Computed values

Crystal	Space group	Method	Result
CaCe2Se2F4	I4/mmm	r2SCAN	zz component of the F electric-field-gradient tensor in its principal axis system 1.01 ×10²¹ V/m²; EFG asymmetry parameter η at the F site 0.64
AmTc2O8	P-3m1	r²SCAN+rVV10	zz component of the Tc electric-field-gradient tensor in its principal axis system 6.02 ×10²¹ V/m²; EFG asymmetry parameter η at the Tc site 0.00; magnitude of the Tc quadrupole coupling constant 18.8 MHz; highest Tc NQR frequency 3.13 MHz
Y2SiO4Se	Pbcm	r2SCAN	zz component of the Si electric-field-gradient tensor in its principal axis system 2.27 ×10²¹ V/m²; EFG asymmetry parameter η at the Si site 0.14; zz component of the Se electric-field-gradient tensor in its principal axis system 4.57 ×10²¹ V/m²; EFG asymmetry parameter η at the Se site 0.87
Ba4CeTh3As8	R-3m	r²SCAN+rVV10	zz component of the Th electric-field-gradient tensor in its principal axis system 7.78 ×10²¹ V/m²; EFG asymmetry parameter η at the Th site 0.06; magnitude of the Th quadrupole coupling constant 585 MHz; highest Th NQR frequency 175 MHz
Ca2InN	Cmcm	r2SCAN	zz component of the In electric-field-gradient tensor in its principal axis system 14.4 ×10²¹ V/m²; EFG asymmetry parameter η at the In site 0.28; magnitude of the In quadrupole coupling constant 270 MHz; highest In NQR frequency 44.6 MHz; zz component of the N electric-field-gradient tensor in its principal axis system 1.71 ×10²¹ V/m²; EFG asymmetry parameter η at the N site 0.77
Mg3Rh3Ga2	Immm	r2SCAN	zz component of the Ga electric-field-gradient tensor in its principal axis system -6.62 ×10²¹ V/m²; EFG asymmetry parameter η at the Ga site 0.23; magnitude of the Ga quadrupole coupling constant 27.4 MHz; highest Ga NQR frequency 13.8 MHz
SrGaO(BO3)	Pccn	r2SCAN	zz component of the Sr electric-field-gradient tensor in its principal axis system 3.75 ×10²¹ V/m²; EFG asymmetry parameter η at the Sr site 0.83; magnitude of the Sr quadrupole coupling constant 27.7 MHz; highest Sr NQR frequency 4.34 MHz; zz component of the Ga electric-field-gradient tensor in its principal axis system 2.40 ×10²¹ V/m²; EFG asymmetry parameter η at the Ga site 0.90
Y6Cu5Ga	Cmmm	r2SCAN	zz component of the Ga electric-field-gradient tensor in its principal axis system -1.40 ×10²¹ V/m²; EFG asymmetry parameter η at the Ga site 0.47; magnitude of the Ga quadrupole coupling constant 5.81 MHz; highest Ga NQR frequency 3.01 MHz
La6FeBi2	P-62m	r²SCAN+rVV10	zz component of the Fe electric-field-gradient tensor in its principal axis system -6.41 ×10²¹ V/m²; EFG asymmetry parameter η at the Fe site 0.12; zz component of the Bi electric-field-gradient tensor in its principal axis system -4.57 ×10²¹ V/m²; EFG asymmetry parameter η at the Bi site 0.48; magnitude of the Bi quadrupole coupling constant 46.6 MHz; highest Bi NQR frequency 7.62 MHz
Ca8PtAg2	Cm	r2SCAN	zz component of the Ag electric-field-gradient tensor in its principal axis system -6.32 ×10²¹ V/m²; EFG asymmetry parameter η at the Ag site 0.94
CaGe2VO7	C2	r²SCAN+U	zz component of the Ca electric-field-gradient tensor in its principal axis system 4.74 ×10²¹ V/m²; EFG asymmetry parameter η at the Ca site 0.82; magnitude of the Ca quadrupole coupling constant 4.68 MHz; highest Ca NQR frequency 0.930 MHz; zz component of the Ge electric-field-gradient tensor in its principal axis system -7.53 ×10²¹ V/m²; EFG asymmetry parameter η at the Ge site 0.64
KCuMn2Br8	P-3	r²SCAN+U+rVV10	zz component of the K electric-field-gradient tensor in its principal axis system -0.03 ×10²¹ V/m²; zz component of the Cu electric-field-gradient tensor in its principal axis system -0.44 ×10²¹ V/m²; EFG asymmetry parameter η at the Cu site 0.00; magnitude of the Cu quadrupole coupling constant 2.31 MHz; highest Cu NQR frequency 1.16 MHz; zz component of the Mn electric-field-gradient tensor in its principal axis system -0.64 ×10²¹ V/m²
AgV2F11	I4/mcm	r2SCAN	zz component of the Ag electric-field-gradient tensor in its principal axis system 2.63 ×10²¹ V/m²; EFG asymmetry parameter η at the Ag site 0.00; zz component of the V electric-field-gradient tensor in its principal axis system 4.85 ×10²¹ V/m²; EFG asymmetry parameter η at the V site 0.05; magnitude of the V quadrupole coupling constant 6.10 MHz; highest V NQR frequency 1.31 MHz
SrLa2C	P-3m1	r2SCAN	zz component of the Sr electric-field-gradient tensor in its principal axis system -7.53 ×10²¹ V/m²; EFG asymmetry parameter η at the Sr site 0.00; magnitude of the Sr quadrupole coupling constant 55.6 MHz; highest Sr NQR frequency 9.26 MHz; zz component of the La electric-field-gradient tensor in its principal axis system -5.19 ×10²¹ V/m²; EFG asymmetry parameter η at the La site 0.00
RbNbOCl4	C2	r²SCAN+rVV10	zz component of the Rb electric-field-gradient tensor in its principal axis system 1.85 ×10²¹ V/m²; EFG asymmetry parameter η at the Rb site 1; magnitude of the Rb quadrupole coupling constant 5.97 MHz; highest Rb NQR frequency 3.44 MHz; zz component of the Nb electric-field-gradient tensor in its principal axis system -9.88 ×10²¹ V/m²; EFG asymmetry parameter η at the Nb site 0.27
K2CdBrCl3	Immm	r²SCAN+rVV10	zz component of the Br electric-field-gradient tensor in its principal axis system 20.2 ×10²¹ V/m²; EFG asymmetry parameter η at the Br site 0.24; magnitude of the Br quadrupole coupling constant 150 MHz; highest Br NQR frequency 75.9 MHz
Sr4AgAuN	Cmcm	r2SCAN	zz component of the Ag electric-field-gradient tensor in its principal axis system 3.50 ×10²¹ V/m²; EFG asymmetry parameter η at the Ag site 0.02; zz component of the N electric-field-gradient tensor in its principal axis system 1.22 ×10²¹ V/m²; EFG asymmetry parameter η at the N site 0.03; magnitude of the N quadrupole coupling constant 0.605 MHz; highest N NQR frequency 0.459 MHz
Sr2YbMoO6	P21/c	r²SCAN+U	zz component of the Sr electric-field-gradient tensor in its principal axis system -4.81 ×10²¹ V/m²; EFG asymmetry parameter η at the Sr site 0.32; magnitude of the Sr quadrupole coupling constant 35.5 MHz; highest Sr NQR frequency 5.86 MHz; zz component of the Mo electric-field-gradient tensor in its principal axis system 8.21 ×10²¹ V/m²; EFG asymmetry parameter η at the Mo site 0.32
SrAg2F8	I422	r2SCAN	zz component of the F electric-field-gradient tensor in its principal axis system 21.0 ×10²¹ V/m²; EFG asymmetry parameter η at the F site 0.05
La3PdSn3	C2/m	r2SCAN	zz component of the Pd electric-field-gradient tensor in its principal axis system 5.29 ×10²¹ V/m²; EFG asymmetry parameter η at the Pd site 0.21; magnitude of the Pd quadrupole coupling constant 84.5 MHz; highest Pd NQR frequency 25.1 MHz
Rb2SnBr5Cl	I4mm	r²SCAN+rVV10	zz component of the Cl electric-field-gradient tensor in its principal axis system 16.4 ×10²¹ V/m²; EFG asymmetry parameter η at the Cl site 0.00; magnitude of the Cl quadrupole coupling constant 32.4 MHz; highest Cl NQR frequency 16.2 MHz
RbAgPtCl6	P312	r²SCAN+rVV10	zz component of the Rb electric-field-gradient tensor in its principal axis system -2.58 ×10²¹ V/m²; EFG asymmetry parameter η at the Rb site 0.00; magnitude of the Rb quadrupole coupling constant 8.31 MHz; highest Rb NQR frequency 4.16 MHz; zz component of the Ag electric-field-gradient tensor in its principal axis system 4.00 ×10²¹ V/m²; EFG asymmetry parameter η at the Ag site 0.00
farringtonite (magnesium phosphate)	-	r2SCAN	zz component of the P electric-field-gradient tensor in its principal axis system -1.18 ×10²¹ V/m²; EFG asymmetry parameter η at the P site 0.41
Ag2Au2Zn	Cmc21	r2SCAN	zz component of the Zn electric-field-gradient tensor in its principal axis system 5.45 ×10²¹ V/m²; EFG asymmetry parameter η at the Zn site 0.27; magnitude of the Zn quadrupole coupling constant 16.1 MHz; highest Zn NQR frequency 4.76 MHz
K2BaInAs2	Pmc21	r²SCAN+rVV10	zz component of the Ba electric-field-gradient tensor in its principal axis system 14.9 ×10²¹ V/m²; EFG asymmetry parameter η at the Ba site 0.20; magnitude of the Ba quadrupole coupling constant 85.2 MHz; highest Ba NQR frequency 42.9 MHz; zz component of the In electric-field-gradient tensor in its principal axis system 4.36 ×10²¹ V/m²; EFG asymmetry parameter η at the In site 0.97
RbTlTe	Pnma	r²SCAN+rVV10	zz component of the Rb electric-field-gradient tensor in its principal axis system 2.75 ×10²¹ V/m²; EFG asymmetry parameter η at the Rb site 0.14; magnitude of the Rb quadrupole coupling constant 8.86 MHz; highest Rb NQR frequency 4.45 MHz; zz component of the Tl electric-field-gradient tensor in its principal axis system 3.85 ×10²¹ V/m²; EFG asymmetry parameter η at the Tl site 0.44
MnCo2	C2/m	r2SCAN	zz component of the Mn electric-field-gradient tensor in its principal axis system 1.07 ×10²¹ V/m²; EFG asymmetry parameter η at the Mn site 0.10; magnitude of the Mn quadrupole coupling constant 8.56 MHz; highest Mn NQR frequency 2.56 MHz
Cu3V4O12	Im-3	r²SCAN+U	zz component of the Cu electric-field-gradient tensor in its principal axis system -9.37 ×10²¹ V/m²; EFG asymmetry parameter η at the Cu site 0.02; magnitude of the Cu quadrupole coupling constant 49.9 MHz; highest Cu NQR frequency 24.9 MHz; zz component of the V electric-field-gradient tensor in its principal axis system 1.35 ×10²¹ V/m²; EFG asymmetry parameter η at the V site 0.00
C18H17BrOTi	P-1	r²SCAN+rVV10	zz component of the Ti electric-field-gradient tensor in its principal axis system -5.07 ×10²¹ V/m²; EFG asymmetry parameter η at the Ti site 0.43; magnitude of the Ti quadrupole coupling constant 30.3 MHz; highest Ti NQR frequency 6.36 MHz; zz component of the O electric-field-gradient tensor in its principal axis system -6.92 ×10²¹ V/m²; EFG asymmetry parameter η at the O site 0.11
FeVMoO7	P-1	r²SCAN+U	zz component of the Mo electric-field-gradient tensor in its principal axis system -3.80 ×10²¹ V/m²; EFG asymmetry parameter η at the Mo site 0.51; magnitude of the Mo quadrupole coupling constant 2.02 MHz; highest Mo NQR frequency 0.580 MHz
Sr2RuH6	Fm-3m	r2SCAN	zz component of the Sr electric-field-gradient tensor in its principal axis system 0.00 ×10²¹ V/m²; zz component of the Ru electric-field-gradient tensor in its principal axis system 0.00 ×10²¹ V/m²; zz component of the H electric-field-gradient tensor in its principal axis system 0.85 ×10²¹ V/m²; EFG asymmetry parameter η at the H site 0.00; magnitude of the H quadrupole coupling constant 0.059 MHz; highest H NQR frequency 0.044 MHz
Ti8AlGe2	C2/m	r2SCAN	zz component of the Al electric-field-gradient tensor in its principal axis system -1.43 ×10²¹ V/m²; EFG asymmetry parameter η at the Al site 0.98; magnitude of the Al quadrupole coupling constant 5.05 MHz; highest Al NQR frequency 1.34 MHz; zz component of the Ge electric-field-gradient tensor in its principal axis system 5.30 ×10²¹ V/m²; EFG asymmetry parameter η at the Ge site 0.56